First-principles data

compound  symmetry  functional  result
pyrochlore Ge2O7Y2  Fd-3m  PBE0  conventional cell volume (88 atoms) 968.0 Å³
ITe  C2/m  r2SCAN+D4  conventional cell volume 659.8 Å³; number of atoms in the cell 16; volume per atom 41.24 Å³
C5H8O4Se3  P1  r2SCAN+D3  conventional cell volume 253.0 Å³; number of atoms in the cell 20; volume per atom 12.65 Å³
GeO  Pmn2_1  r2SCAN+rVV10  conventional cell volume 61.28 Å³; number of formula units Z 2; volume per atom 15.32 Å³
Sc4Ir2Rh  R-3m  PBEsol  conventional cell volume (hexagonal axes) 381.0 Å³; number of atoms in the cell 21
Co2IrSi2  P3m1  PET-OMat-S (machine-learned potential)  conventional cell volume (Z = 2) 135.5 Å³
Zr3Te2S2Se2  Cm  r2SCAN+rVV10  conventional cell volume (Z = 2) 482.1 Å³; volume per atom 26.78 Å³
TlOsOBr4  C2/m  r2SCAN+rVV10  conventional cell volume 340.9 Å³; number of formula units Z 2